Q: What does r²SCAN+rVV10 give for C18H10F2N2O [P-1]?
A: The unit-cell volume (66 atoms) is 660.7 Å³ and the volume per atom is 10.01 Å³.

Task: estimate the SevenNet-0 (machine-learned potential) result for TiNbO4 [Cmmm].
Answer: unit cell volume 137.8 Å³, number of formula units Z 2 and volume per atom 11.48 Å³

Task: estimate the r2SCAN result for Ba2TiNbO6 [P4/mmm].
Answer: volume of the unit cell (10 atoms) 133.1 Å³

Q: What does r2SCAN give for Cd3BeS2Te2 [Pmm2]?
A: The unit cell volume is 214.7 Å³, the number of atoms in the cell is 8 and the volume per atom is 26.83 Å³.

Q: What does r2SCAN give for HfAg [P4/nmm]?
A: The volume of the conventional unit cell (Z = 2) is 77.27 Å³.

Q: What does r²SCAN+rVV10 give for C11H18CdO10 [P-1]?
A: The conventional cell volume (Z = 2) is 713.6 Å³.

Task: estimate the HSE12s result for In3Ge2Bi2 [C2/m].
Answer: unit-cell volume 396.0 Å³ and number of atoms in the cell 14

Q: What does r²SCAN+rVV10 give for SrLuMgGa2Se6F [P312]?
A: The unit cell volume (12 atoms) is 306.6 Å³.

Q: What does PBEsol+D3(BJ)-ATM give for UCuGa [P63/mmc]?
A: The unit cell volume (Z = 2) is 96.86 Å³.

Q: What does MS1 give for Cs5CoSeO2 [P4/mmm]?
A: The cell volume is 337.9 Å³, the number of atoms in the cell is 9 and the volume per atom is 37.54 Å³.

Task: estimate the r²SCANh result for Cs2MgCrH6 [P-3m1].
Answer: volume of the unit cell 174.3 Å³ and number of atoms in the cell 10

Task: estimate the r2SCAN result for Ta3Co2In3 [P-62m].
Answer: unit cell volume 136.6 Å³ and number of formula units Z 1

Q: What does r²SCAN+rVV10 give for BaTiSi3O9 [P-6c2]?
A: The volume of the conventional unit cell is 372.4 Å³ and the number of formula units Z is 2.

Task: estimate the r2SCAN result for EuZr(BO3)2 [P63/m].
Answer: unit cell volume 244.8 Å³ and number of formula units Z 2

Q: What does HSE06 give for ZrPbO4 [I41/a]?
A: The volume of the conventional unit cell (24 atoms) is 288.2 Å³.

Q: What does PBEsol give for SrNi2Ge [P63/mmc]?
A: The conventional cell volume (Z = 2) is 149.2 Å³.